Calculated properties

r2SCAN meta-GGA predicts that AgRuF6 in R-3 has an elastic constant C15 of 6.4 GPa. r2SCAN+rVV10 predicts that Ca3TeS2 in P-3m1 has a distance to the convex hull of 46 meV per atom, a cohesive energy per atom of 4.80 eV/atom, a theoretical density of 3.37 g cm⁻³ and a SOC-corrected formation energy of -2.250 eV/atom. HSE06 hybrid DFT gives SiO2 in Immm a theoretical E_gap of 7.24 eV. Measurements on SiO2 (quartz, P3121) find a band gap of 9.0 eV (approximate). PBEsol + SOC predicts that Y4Sb3Te in Pmmm has an electron-phonon interaction constant λel-ph of 0.19, a relative contribution of the three lowest phonon branches to λ of 13 %, a superconducting Tc of 0.00 K, an anisotropic superconducting transition temperature of 0.00 K, a Sommerfeld constant γ including the electron-phonon factor (1 + λ) of 5.8 mJ/(K² mol of formula units) and a N(EF) for both spins of 0.26 per eV per atom. r2SCAN meta-GGA predicts that K2RhO3 in Immm has a theoretical density of 3.76 g cm⁻³, an energy relative to the most stable decomposition products of 71 meV per atom, a cohesive energy per atom of 3.83 eV/atom and a density of states at the Fermi level of 0.26 per eV per atom. r2SCAN meta-GGA predicts that Fe2MnSi in P4/mmm has a ρλ along the worst axis of 23.5 ×10⁻¹⁶ Ω m² and a current spin polarisation P of -12 %. PET-OMAD-S (machine-learned potential) gives ordered MgSe0.25Te0.75 in R3m a volume of 31.4 Å3/atom. r2SCAN+rVV10 with HSE06 band edges predicts that the SrS(100) (Fm-3m)/PtS(001) (P42/mmc) heterojunction, lattice match 2 has a valence band discontinuity ΔEv (positive if higher in SrS) of 0.243 eV and a conduction band discontinuity ΔEc (positive if higher in SrS) of 2.09 eV. r2SCAN+rVV10 gives ZrSnSe4 in Cmc21 a ΔHf of -0.96 eV/atom. r2SCAN + SOC gives electron carriers in Ba4SnF10 in I4/m an absolute Seebeck coefficient S(T = 600 K) at doping level N = 1e+18 cm⁻³ of -709 μV K⁻¹, an absolute Seebeck coefficient S(T = 600 K) at doping level N = 1e+19 cm⁻³ of -511 μV K⁻¹, an absolute Seebeck coefficient S(T = 600 K) at doping level N = 1e+20 cm⁻³ of -314 μV K⁻¹ and an absolute Seebeck coefficient S(T = 600 K) at doping level N = 1e+21 cm⁻³ of -124 μV K⁻¹. HSE06 hybrid DFT predicts that NaCu(SO4)F in C2/c has a theoretical direct band gap of 4.39 eV. r2SCAN meta-GGA predicts that ErRh2B2C in I4/mmm has a Vzz(C) of -2.80 ×10²¹ V/m² and a C quadrupolar asymmetry parameter ηQ of 0.00. r2SCAN meta-GGA gives Sc2Rh3Ga2 in C2/m a ρλ along the worst axis of 22.1 ×10⁻¹⁶ Ω m². r2SCAN, for the best-conducting or the mean polarisation predicts that YGe3 in Cmmm has a lowest plasmon energy (best-conducting or mean polarization) of 16.09 eV. r2SCAN + SOC predicts that electron carriers in Sr3Ta2O8 in R-3m has an absolute Seebeck coefficient S(T = 300 K) at doping level N = 1e+18 cm⁻³ of -389 μV K⁻¹, an absolute Seebeck coefficient S(T = 300 K) at doping level N = 1e+19 cm⁻³ of -200 μV K⁻¹ and an absolute Seebeck coefficient S(T = 300 K) at doping level N = 1e+20 cm⁻³ of -62 μV K⁻¹. DFT (PBEsol) predicts that RuSn2 in I4/mcm (+2% biaxial strain in (110), no Poisson relaxation) has a lowest optical phonon frequency at Γ (imaginary shown as negative) of 70.07 cm⁻¹. r2SCAN meta-GGA gives the (100) PtIn2 surface in Fm-3m (half a plane of In termination above Pt) a WF of 3.92 eV. HSE06 hybrid DFT predicts that HfV2F8 in C2/m has a maximum absolute site-projected moment within V spheres of 2.27 Bohr magnetons. r2SCAN meta-GGA gives La2Ni5Zn5 in Pmmm an optical absorption per unit volume of a small spherical particle in water between 400 and 700 nm of 21 μm²/μm³ and an optical absorption per unit volume of a small spherical particle in water between 700 and 1350 nm of 5.2 μm²/μm³. r2SCAN+U predicts that Bi2CuO4 in I4cm has a shortest Cu–O bond length of 1.93 angstrom and a shortest Bi–O bond length of 2.20 angstrom. r2SCAN+U predicts that Pr2NiZrO6 in P21/c has an electron effective mass at 25° from [101] of 4.0 mₑ, an electron effective mass along b of 5.4 mₑ and an electron effective mass at 10° from [10−1] of 13 mₑ. HSE06 hybrid DFT predicts that UHSBr in R3m has a theoretical E_gap of 2.28 eV. r2SCAN meta-GGA predicts that BaCaGe in Pnma (T = 300 K) has a lattice thermal conductivity κL in the a direction of 1.2 W/mK, a lattice thermal conductivity along the b axis of 1.5 W/mK and a phonon thermal conductivity parallel to c of 1.3 W/mK. r2SCAN+rVV10 predicts that the (11-1) SOF2 surface in Cm (remark: perhaps lowered by a distortion) has a specific surface energy of 0.17 J m-2. PBEsol+DMFT predicts that VSi4 in Im-3m has a largest paramagnetic-state d-shell local moment at long times of 0.130 Bohr magnetons, an instantaneous d-shell moment (maximum over sites) of 1.812 Bohr magnetons and a quasiparticle mass enhancement of 1.088. r2SCAN meta-GGA predicts that Li4HfS4 in I-42m has a θD from the mean sound velocity of 270.9 K. HSE06 + SOC gives electron carriers in BaCaMgP2 in Cmc21 an absolute Seebeck coefficient S(T = 900 K) at doping level N = 1e+18 cm⁻³ of -556 μV K⁻¹, an absolute Seebeck coefficient S(T = 900 K) at doping level N = 1e+19 cm⁻³ of -360 μV K⁻¹, an absolute Seebeck coefficient S(T = 900 K) at doping level N = 1e+20 cm⁻³ of -184 μV K⁻¹ and an absolute Seebeck coefficient S(T = 900 K) at doping level N = 1e+21 cm⁻³ of -87 μV K⁻¹. r2SCAN meta-GGA gives the Mg 2p level in MgCuP in P4/nmm (reference: magnesium, in space group 194) a core-level binding energy referenced to the VBM of 50.97 eV, a binding energy shift ΔEB of 1.47 eV, an initial-state CLS of 0.73 eV and a screening contribution to the core-level shift of 0.75 eV. r2SCAN meta-GGA predicts that URu3B2 in P6/mmm has a shear modulus G of 143 GPa, a Young's modulus E of 362 GPa, a ν of 0.26, a theoretical density of 12.1 g cm⁻³, a bulk modulus B of 252 GPa and an A^U of 0.09. HSE06 + SOC gives the junction between InAlP (25% In) and Ge (substrate: GaAs(110)) a valence band discontinuity ΔEv (positive if higher in In0.25Al0.75P) of -1.484 eV, a theoretical band gap Eg of In0.25Al0.75P of 2.154 eV and a theoretical band gap Eg of Ge of 0.711 eV. r2SCAN+rVV10, harmonic gives PtIrTe3 in R-3m a one-dimensional root-mean-square displacement of tellurium at 298 K from dispersion-corrected r2SCAN of 0.0789 angstrom. r2SCAN meta-GGA predicts that Zr3Co2RuGa3 in P-62m has a Vzz(Ga) of 4.95 ×10²¹ V/m², a Ga quadrupolar asymmetry parameter ηQ of 0.35, a magnitude of the Ga quadrupole coupling constant of 20.5 MHz and a position of the highest-frequency peak in the gallium NQR spectrum of 10.4 MHz.